r²SCAN predicts that BaPdAuGa2 in P4/nmm has an elastic modulus c11 of 114 GPa, an elastic modulus c12 of 47.1 GPa, an elastic modulus c13 of 55.9 GPa, an elastic modulus c33 of 83.4 GPa, an elastic modulus c44 of 28.3 GPa and an elastic modulus c66 of 10.7 GPa.
r2SCAN+rVV10 gives C9H7N3OS in P-1 an elastic modulus c45 of 1.4 GPa, an elastic modulus c46 of 2.5 GPa and an elastic modulus c56 of 4.2 GPa.
r2SCAN+rVV10 predicts that yellow-phase rubidium tin iodide in Pnma has an elastic modulus c11 of 19.4 GPa, an elastic modulus c12 of 14.1 GPa, an elastic modulus c13 of 13.4 GPa, an elastic modulus c22 of 27.5 GPa, an elastic modulus c23 of 12.0 GPa and an elastic modulus c33 of 28.9 GPa.
r²SCAN predicts that trilithium heptaphosphide (Li3P7) in P212121 has an elastic modulus c44 of 12.8 GPa, an elastic modulus c55 of 12.3 GPa and an elastic modulus c66 of 18.3 GPa.
r2SCAN+U gives CaNiP2O7 in P-1 an elastic modulus c44 of 44.7 GPa, an elastic modulus c55 of 69.2 GPa, an elastic modulus c66 of 52.5 GPa, an elastic modulus c14 of 5.3 GPa, an elastic modulus c15 of -5.4 GPa and an elastic modulus c16 of -5.7 GPa.
r²SCAN predicts that SrRhPt2Ga4 in R-3m has an elastic modulus c11 of 193 GPa, an elastic modulus c12 of 92.4 GPa, an elastic modulus c13 of 48.8 GPa, an elastic modulus c33 of 106 GPa, an elastic modulus c44 of 33.2 GPa and an elastic modulus c14 of -28.3 GPa.
r²SCAN gives Mg2AlSi in P21/m an elastic modulus c44 of 40.8 GPa, an elastic modulus c55 of 38.3 GPa, an elastic modulus c66 of 34.8 GPa, an elastic modulus c15 of 2.6 GPa, an elastic modulus c25 of -2.0 GPa and an elastic modulus c35 of 4.6 GPa.
r²SCAN predicts that La2Ni4CuP3 in P-4m2 has an elastic modulus c11 of 226 GPa, an elastic modulus c12 of 79.5 GPa, an elastic modulus c13 of 108 GPa, an elastic modulus c33 of 216 GPa, an elastic modulus c44 of 80.2 GPa and an elastic modulus c66 of 42.2 GPa.
r²SCAN gives CaCuP in P-6m2 an elastic modulus c11 of 188 GPa, an elastic modulus c12 of 57.6 GPa, an elastic modulus c13 of 32.1 GPa, an elastic modulus c33 of 127 GPa and an elastic modulus c44 of 38.2 GPa.
r²SCAN predicts that Zr2CoGe2 in C2/m has an elastic modulus c46 of -1.1 GPa.
r²SCAN predicts that tavorite-type lithium titanyl phosphate has an elastic modulus c44 of 56.3 GPa, an elastic modulus c55 of 66.5 GPa, an elastic modulus c66 of 73.7 GPa, an elastic modulus c14 of -15.9 GPa, an elastic modulus c15 of -19.9 GPa and an elastic modulus c16 of 17.7 GPa.
r²SCAN gives ScPtGaAl in Amm2 an elastic modulus c11 of 159 GPa, an elastic modulus c12 of 116 GPa, an elastic modulus c13 of 76.9 GPa, an elastic modulus c22 of 220 GPa, an elastic modulus c23 of 81.9 GPa and an elastic modulus c33 of 226 GPa.
r²SCAN gives LaSiP in Cmcm an elastic modulus c11 of 132 GPa, an elastic modulus c12 of 26.7 GPa, an elastic modulus c13 of 49.0 GPa, an elastic modulus c22 of 166 GPa, an elastic modulus c23 of 34.1 GPa and an elastic modulus c33 of 138 GPa.
r²SCAN predicts that BaSr2Mg3 in P4/mmm has an elastic modulus c11 of 26.3 GPa, an elastic modulus c12 of 15.8 GPa, an elastic modulus c13 of 15.1 GPa, an elastic modulus c33 of 27.9 GPa, an elastic modulus c44 of 18.6 GPa and an elastic modulus c66 of 20.2 GPa.
r²SCAN predicts that Ni9GaGe2 in P4/mmm has an elastic modulus c11 of 311 GPa, an elastic modulus c12 of 160 GPa, an elastic modulus c13 of 162 GPa, an elastic modulus c33 of 310 GPa, an elastic modulus c44 of 121 GPa and an elastic modulus c66 of 122 GPa.
r2SCAN+U predicts that MgNiW2O8 in P1 has an elastic modulus c45 of -1.6 GPa, an elastic modulus c46 of -5.9 GPa and an elastic modulus c56 of -4.0 GPa.
r2SCAN+U predicts that NaTiF4 in Pbcn has an elastic modulus c44 of 18.6 GPa, an elastic modulus c55 of 31.2 GPa and an elastic modulus c66 of 52.2 GPa.
r²SCAN gives Sr2Pd2Zn3 in C2/m an elastic modulus c11 of 80.4 GPa, an elastic modulus c12 of 34.9 GPa, an elastic modulus c13 of 35.5 GPa, an elastic modulus c22 of 105 GPa, an elastic modulus c23 of 66.0 GPa and an elastic modulus c33 of 79.8 GPa.
r²SCAN predicts that Pt2Cu3Au2 in C2/m has an elastic modulus c11 of 218 GPa, an elastic modulus c12 of 159 GPa, an elastic modulus c13 of 160 GPa, an elastic modulus c22 of 264 GPa, an elastic modulus c23 of 131 GPa and an elastic modulus c33 of 278 GPa.
r²SCAN predicts that FeSi64 in P-43m has an elastic modulus c11 of 167 GPa, an elastic modulus c12 of 62.7 GPa and an elastic modulus c44 of 79.4 GPa.
r²SCAN predicts that MgNiAl4 in Pmma has an elastic modulus c11 of 180 GPa, an elastic modulus c12 of 56.4 GPa, an elastic modulus c13 of 46.8 GPa, an elastic modulus c22 of 158 GPa, an elastic modulus c23 of 63.9 GPa and an elastic modulus c33 of 163 GPa.
r²SCAN gives FeSiB in C2/m an elastic modulus c11 of 487 GPa, an elastic modulus c12 of 115 GPa, an elastic modulus c13 of 87.3 GPa, an elastic modulus c22 of 312 GPa, an elastic modulus c23 of 140 GPa and an elastic modulus c33 of 453 GPa.
r²SCAN predicts that ZrNi4B in P6/mmm has an elastic modulus c11 of 347 GPa, an elastic modulus c12 of 126 GPa, an elastic modulus c13 of 148 GPa, an elastic modulus c33 of 367 GPa and an elastic modulus c44 of 81.1 GPa.
r2SCAN+rVV10 predicts that PtIn6Bi2 in P-62m (remark: elastically unstable) has an elastic modulus c11 of 60.5 GPa, an elastic modulus c12 of 71.7 GPa, an elastic modulus c13 of 43.6 GPa, an elastic modulus c33 of 72.8 GPa and an elastic modulus c44 of 14.3 GPa.